DFT results

At the LDA level, CaSn2 (P-3m1) shows an elastic constant C<sub>44</sub> of 28.70 GPa, an isotropic Poisson ratio (VRH) of 0.314, a speed of sound (longitudinal, polycrystalline) of 3.550 km/s, a speed of sound (shear waves, polycrystal) of 1.848 km/s and a Θ<sub>D</sub> (elastic) of 201.8 K.